First-principles data

formula; space group; functional; remark; result
Sr3Zn3BiAs2H3; R3; mBEEF; -; cell volume V (hexagonal axes, Z = 3) 732.3 Å³
Ag7Al; Fmmm; EAM (force field); -; "cell volume 543.0 Å³; number of atoms in the cell 32; volume per atom 16.97 Å³"
Ga2AlAs3; I-4m2; SevenNet-0 (machine-learned potential); -; "unit cell volume 284.4 Å³; number of atoms in the cell 12"
ilmenite-type ZnSnO3; R-3; PET-OMat-S (machine-learned potential); -; "cell volume V (hexagonal axes, 30 atoms) 357.8 Å³; volume per atom 11.93 Å³"
K3SbTe4; I-43m; r2SCAN meta-GGA; -; "unit cell volume 628.6 Å³; number of atoms in the cell 16"
Sc3AgAl2; P4/mmm; DFT-LDA; -; "volume of the unit cell 110.4 Å³; number of atoms in the cell 6"
Ca2MnO3; Immm; DFT-LDA; -; "unit cell volume 145.4 Å³; number of formula units Z 2"
Al3As2Sb; P3m1; DFT (PBE); doubtful; "cell volume (Z = 1) 154.2 Å³; volume per atom 25.70 Å³"
SrSbS2F; P21/m; r2SCAN+rVV10; -; "unit cell volume (10 atoms) 218.1 Å³; volume per atom 21.81 Å³"
Bi6GeTe10; R-3m; r2SCAN+rVV10; -; unit cell volume (hexagonal axes, 51 atoms) 1731 Å³
Cd6Ni; R-3; DFT (PBEsol); -; "unit-cell volume (hexagonal axes, Z = 3) 388.1 Å³; volume per atom 18.48 Å³"
TaNb2CN2; Cm; r2SCAN+SOC; -; "volume of the unit cell 132.3 Å³; number of formula units Z 2"
Y3HgTe2; P-3m1; r2SCAN+rVV10; -; "volume of the unit cell 172.1 Å³; number of atoms in the cell 6; volume per atom 28.69 Å³"
ZrTiSi2; Pmn21; DFT (PBE); -; volume of the conventional unit cell (8 atoms) 130.8 Å³
Sr2SCl2; C2/m; vdW-DF-C09; -; unit-cell volume (Z = 2) 287.0 Å³
B19 MoPt; -; r2SCAN+rVV10; -; volume of the unit cell (Z = 2) 59.96 Å³
InGa4P2As3; R3m; PET-MAD-S 1.6 (machine-learned potential); -; "volume of the unit cell (hexagonal axes) 686.4 Å³; number of atoms in the cell 30; volume per atom 22.88 Å³"
HgZn2S2Te; Imm2; PET-MAD-S 1.6 (machine-learned potential); -; conventional cell volume (12 atoms) 292.5 Å³
CuNb3O8; P21/c; r2SCAN meta-GGA; -; "cell volume V (Z = 4) 554.9 Å³; volume per atom 11.56 Å³"
SrAlGeH; P3m1; PET-OMat-S+D3(BJ) (machine-learned potential); -; cell volume (Z = 1) 75.03 Å³
NaCu2H3S2O10; C2/m; r2SCAN meta-GGA; -; volume of the conventional unit cell (36 atoms) 356.4 Å³
Fe; Fm-3m; EAM (force field); -; "unit-cell volume (4 atoms) 48.96 Å³; volume per atom 12.24 Å³"
CdHg2Zn2S5; C2221; PET-OMAD-S (machine-learned potential); -; "unit cell volume 903.0 Å³; number of formula units Z 4"
MgZn5S6; P3m1; DFT-LDA; -; cell volume (12 atoms) 228.7 Å³
LaPdZn2Si; Imm2; r2SCAN meta-GGA; -; "unit cell volume 188.4 Å³; number of atoms in the cell 10"
Rb2LiGaF6; Fm-3m; r2SCAN meta-GGA; -; unit cell volume (Z = 4) 542.4 Å³
Sr3Ru8Sb8; P4/mmm; r2SCAN meta-GGA; -; unit cell volume (Z = 1) 450.5 Å³
KZnP; P63/mmc; LAK; -; "cell volume 147.6 Å³; number of atoms in the cell 6; volume per atom 24.60 Å³"
YInGa2Al2As6; Cm; MACE-MPA-0 (machine-learned potential); -; "unit cell volume 626.9 Å³; number of formula units Z 2"
Ba5Se4Te; Immm; MACE-MPA-0 (machine-learned potential); -; "cell volume 770.0 Å³; number of formula units Z 2"
ScInGa2Se6; P-3m1; DFT (PBE); -; "unit cell volume 256.9 Å³; number of atoms in the cell 10"
TaRuCoPt; Pmmm; r2SCAN meta-GGA; -; "cell volume 55.88 Å³; number of formula units Z 1"